Calculations on CsLaTe$_2$ (space group P6$_3$/mmc, hexagonal) with LDA yield a cell volume V of 320.1 Å³ and a number of formula units Z of 2.

With r²SCAN, we obtain for Mg(N$_3$)$_2$ (space group P-4n2, tetragonal) a conventional cell volume of 254.1 Å³ and a number of formula units Z of 2.

Calculations on Cu$_3$Ir (space group I4/mmm, tetragonal) with r2SCAN+rVV10 yield a volume of the conventional unit cell (8 atoms) of 97.09 Å³.

Calculations on AgZnGaSe3 (space group Cm) with r2SCAN+rVV10 yield a unit cell volume (12 atoms) of 285.7 Å³.